[PET-OMat-S (machine-learned potential)] Co1 Ni2 Ru1 [No. 166]: unit cell volume (hexagonal axes, Z = 3) = 141.2 Å³
[r²SCAN] F7 Hf1 Sc1 [No. 65]: unit cell volume (36 atoms) = 496.8 Å³, volume per atom = 13.80 Å³
[r²SCAN+rVV10] Cu1 Na1 Te1 [No. 129]: unit cell volume = 132.4 Å³, number of formula units Z = 2, volume per atom = 22.07 Å³
[r²SCAN] B4 C2 Lu2 O12 [No. 5]: unit cell volume = 466.4 Å³, number of atoms in the cell = 40
[r²SCAN] Ca1 O6 Sr1 Ti2 [No. 123]: unit cell volume (10 atoms) = 117.3 Å³
[PET-OMAD-S (machine-learned potential)] TaNb2C3 [P-3m1]: unit cell volume = 66.02 Å³, number of formula units Z = 1
[rVV10] ZrPtS2Se2 [C2/m]: unit cell volume (12 atoms) = 279.2 Å³
[r²SCAN+rVV10] Cs2 Se4 Te1 [No. 12]: unit cell volume = 491.5 Å³, number of formula units Z = 2
[r²SCAN+U+rVV10] hexagonal Rb2MnF6: unit cell volume = 279.5 Å³, number of formula units Z = 2
[r²SCAN] Mg1 Rh1 Sc1 [No. 62]: unit cell volume (Z = 4) = 219.2 Å³, volume per atom = 18.27 Å³
[PBE+rVV10L] 1T-SnSe2 [P-3m1]: unit cell volume = 80.07 Å³, number of atoms in the cell = 3
[HSE06] In1 Na5 S4 [No. 11]: unit cell volume = 470.0 Å³, number of atoms in the cell = 20, volume per atom = 23.50 Å³
[r²SCAN] Ga4 P1 Sb3 [No. 38]: unit cell volume = 425.2 Å³, number of atoms in the cell = 16
[GGA-PBE] Co3 Fe1 Ge1 Si3 [No. 146]: unit cell volume (hexagonal axes, Z = 3) = 271.9 Å³, volume per atom = 11.33 Å³
[GGA-PBEsol] As4 Hf1 Nb1 Ti4 Zr2 [No. 38]: unit cell volume (24 atoms) = 401.9 Å³
[LDA] Bi2Se2Te [Immm]: unit cell volume (Z = 2) = 323.5 Å³
[SCAN] inverse perovskite Sc3AlC: unit cell volume (5 atoms) = 91.29 Å³
[r²SCAN+rVV10] Ag3 Sc1 Te5 Zr1 [No. 8]: unit cell volume (Z = 4) = 1119 Å³
[GGA-PBE] MnP-type MoAs [Pnma]: unit cell volume = 131.4 Å³, number of atoms in the cell = 8
[SCAN+rVV10] 6H-ZnS: unit cell volume (12 atoms) = 230.6 Å³
[GGA-PBE] Hf2Ni2Sn [P42/mnm]: unit cell volume (Z = 4) = 337.4 Å³
[r²SCAN] TiIrGa5 [P4/mmm]: unit cell volume (7 atoms) = 113.1 Å³
[r²SCAN] Hf2InB [P63/mmc]: unit cell volume = 151.8 Å³, number of formula units Z = 2, volume per atom = 18.98 Å³
[SevenNet-l3i5 (machine-learned potential)] Na1 Pb1 [No. 123]: unit cell volume (Z = 1) = 58.89 Å³